Calculated properties

Y3Rh2Si3 (space group Cmcm), isolated Sb impurity by r2SCAN (remark: it replaces Si) -> enthalpy of solution at saturation 0.54 eV, ΔV 8.2 Å³ per solute atom
Na3USn2Se6 (space group C2/m) by r²SCAN+rVV10 -> m_e* 12.00 m_e
Li6V2OF11 (space group P1) by HSE06 -> calculated minimum direct band gap 2.84 eV
Pt5PdGe2Si (space group Amm2) by PBEsol -> mean density of states in a window of roughly ±0.2 eV centred on E_F 0.220 states/eV per atom, arithmetic mean of the Voigt and Reuss shear moduli 50.91 GPa, E_Hill 141.7 GPa, Poisson's ratio ν_H in the Hill approximation 0.392, v_L (polycrystal) 4.276 km/s, polycrystalline transverse sound velocity 1.805 km/s
LiTaO3 (space group P-1) by HSE06+BSE -> lowest direct exciton binding energy 1.142 eV, first bright exciton energy E_X 4.838 eV, refractive index at 589 nm including excitonic effects 2.062 [experimental value: LiTaO3 (R3c): refractive index 2.175 (single crystal, at 589 nm)]
TaV7O (space group I-4m2) by PBEsol -> shear modulus G 85 GPa, elastic modulus (E) 226 GPa
Li7AsN4 (space group P42/nmc) by HSE06 -> calculated minimum direct band gap 4.10 eV, calculated E_gap with SO coupling 4.10 eV
wurtzite GaN (space group P63mc), (In_Ga + Mg_Ga) complex by r2SCAN -> minimum energy found with respect to the nearest pair for charge -1 and defect–defect distance 4.5 Å -0.03 eV
Y3Ga8 (space group C2/m) by r2SCAN -> imaginary part of the dielectric constant due to interband transitions at 3 eV 23, imaginary part of the dielectric constant due to interband transitions at 5 eV 9.2
SrRuIrSi2 (space group I-4m2) by r2SCAN -> 4d-projected electron count per Ru site in the occupied bands 7.7, centroid of the occupied Ru 4d PDOS (E_F = 0) -2.48 eV, 5d-projected electron count per Ir site in the occupied bands 8.2, centroid of the occupied Ir 5d PDOS (E_F = 0) -3.33 eV, 3p-projected electron count per Si site in the occupied bands 2.9, centroid of the occupied Si 3p PDOS (E_F = 0) -3.59 eV
wurtzstannite Cu2HgGeS4, holes in the valence band by r²SCAN+SOC (remark: The undoped crystal's own electrons and holes change the coefficient by 10 μV/K or more up to 10¹⁹ per cm³ at 600 K and up to 10²⁰ at 900 K, and the second set's often at heavier doping and lower temperature too. Those values, of which some even have their sign reversed, hang on the gap, and on giving electrons and holes the same relaxation time. r2SCAN usually makes a gap too narrow. HSE06 gives these bands a gap of 1.18 eV) -> maximum PF/τ at 300 K 10 ×10¹⁰ W/(m K² s), maximum PF/τ at 600 K 28 ×10¹⁰ W/(m K² s), maximum PF/τ at 900 K 42 ×10¹⁰ W/(m K² s)
Na3Nd2TbSe6 (space group C2/m) by r²SCAN+rVV10 (remark: 4f levels left out) -> ΔE_hull 2 meV per atom, volumetric mass density 5.20 g/cm3
Ti7Co16PbGe8 (space group Fm-3m) by r2SCAN -> magnetic moment per atom 0.50 μB/atom
La2ScMgO (space group P4/mmm), neutral V_La, La-rich by r2SCAN -> E_f (unrelaxed) 2.23 eV, variation of the total magnetic moment 0.0 μB
TaMo2 (space group Cmmm) by LAK (remark: doubtful: it includes the strain energy of another functional's geometry) -> formation enthalpy -0.13 eV per atom
RaPb3Se4 (space group Cmmm) by r2SCAN -> non-SOC r2SCAN band gap 1.13 eV
Mg3Rh2Ga3 (space group Cmcm) by r2SCAN -> DOS at E_F 0.44 per eV per atom
Ti4Ta3Mn (space group Im-3m), double counting: fixed, bands: r2scan, kelvin: 600 by r²SCAN+DMFT at 600 K with a fixed double counting, paramagnetic -> DMFT gap in the paramagnetic phase 0.0 eV, mass enhancement m*/m from DFT+DMFT 1.50, DMFT Sommerfeld coefficient per mole of formula units 53.6 mJ/(mol K²), local magnetic moment at long times in dynamical mean-field theory 1.76 μB, DMFT instantaneous local magnetic moment 2.63 μB
LiBiCl6 (space group P312) by LDA -> elastic constant C44 8.07 GPa, Poisson's ratio ν_H in the Hill approximation 0.397, v_L (polycrystal) 3.371 km/s, polycrystalline transverse sound velocity 1.393 km/s, Θ_D (elastic) 167.0 K
SrAgGaF6 (space group P-31c) by r2SCAN -> non-SOC r2SCAN band gap 3.04 eV
InAl4PAs4 (space group R3m), +1.5% uniaxial strain along [0001] by r2SCAN -> unit-cell parameter a 4.031 Å, c-axis lattice parameter 50.39 Å, volumetric mass density 3.888 g/cm3, average nearest-neighbour interatomic distance 2.461 Å, minimum distance from P to its nearest neighbors 2.396 Å, maximum first-shell bond length around phosphorus 2.444 Å
Cu2ZnGeTe2S2 (space group C2), electrons as charge carriers by r²SCAN+SOC (remark: The undoped crystal's own electrons and holes change the coefficient by 10 μV/K or more up to 10¹⁸ per cm³ at 600 K and up to 10¹⁹ at 900 K, and the second set's often at heavier doping and lower temperature too. Those values hang on the gap, and on giving electrons and holes the same relaxation time. r2SCAN usually makes a gap too narrow. HSE06 gives these bands a gap of 0.93 eV) -> thermoelectric power (TEP) at 900 K with doping of 1e+18 per cubic centimetre -126 μV/K, thermoelectric power (TEP) at 900 K with doping of 1e+19 per cubic centimetre -200 μV/K, thermoelectric power (TEP) at 900 K with doping of 1e+20 per cubic centimetre -186 μV/K, thermoelectric power (TEP) at 900 K with doping of 1e+21 per cubic centimetre -75 μV/K
AlB5N6 (space group P3m1), Ga_B (site 5 of 5), 5% Ga by HSE06 -> unit-cell parameter a 2.661 Å, c-axis lattice parameter 13.24 Å, average nearest-neighbor distance at the 4-coordinate dopant site 1.818 Å, volume change per atom 3.183 %
CsSrH3 (space group Pm-3m) by PBEsol -> m_e* 0.44 m_e
YGaN2 (space group P2/m) by r2SCAN -> formation enthalpy -0.93 eV per atom
Sr2Au4ZnAl3 (space group P-4m2) by r2SCAN -> formation enthalpy -0.65 eV per atom
K2PrIO6 (space group Fm-3m) by r2SCAN -> density-of-states mass of conduction electrons 0.96 m_e, electron effective density of states (Nc) at 300 K 2.4e+19 per cm³, energy of the next conduction band above the lowest one 2.77 eV, hole effective mass m_p* 2.9 m_e, hole DOS mass m_dh 11 m_e, N_v at 300 K 9e+20 per cm³
Ba3S4I2 (space group C2/c) by r²SCAN+rVV10 shifted to the HSE06 gap -> photon energy at which the direct absorption coefficient reaches 1 μm⁻¹ 3.47 eV, calculated absorption onset relative to the band gap 0.22 eV, photon energy at which the direct absorption coefficient reaches 10 μm⁻¹ 4.80 eV, absorption coefficient at 589 nm from direct transitions 0.00 per μm, ideal solar cell efficiency for a 0.5 μm thick absorber with direct absorption only 1.5 %
CoCuAuNi2 (space group P4mm), +1.6% biaxial strain in the (001) plane, other dimensions held by HSE06 (remark: doubtful: the cell isn't fully relaxed) -> magnetic moment per atom 0.76 μB/atom
NiAgSb2 (space group P-3m1) by r2SCAN -> electric field gradient V_zz at Sb 5.92 ×10²¹ V/m², η of the EFG at Sb 0.00, absolute value of the nuclear quadrupole coupling constant of antimony 77.8 MHz, highest zero-field quadrupole resonance frequency of the Sb nuclei 23.3 MHz
In3GaAs3P (space group Cm) by r2SCAN -> ⟨d_NN⟩ (P site, 4-fold coordination) 2.513 Å
cubic Sc2O3, (N_O + N_O) complex by HSE06 -> metastable (+/0) level relative to the valence band maximum 3.28 eV, metastable donor ionization energy (+/0) 2.42 eV, metastable acceptor ionization energy (0/-) 3.52 eV, metastable (0/-) level's depth below the conduction band minimum 2.17 eV, metastable (-/2-) level relative to the valence band maximum 2.70 eV, metastable (-/2-) level's depth below the conduction band minimum 2.99 eV